{"formula": "Ca1 Cu1 In1 Te3", "sg": "No. 1", "xc": "r²SCAN+rVV10", "cell volume V [Å³]": 181.3, "number of formula units Z": 1}
{"formula": "Ni2 Th1", "sg": "No. 191", "xc": "PET-OMat-S (machine-learned potential)", "cell volume V (3 atoms) [Å³]": 54.74}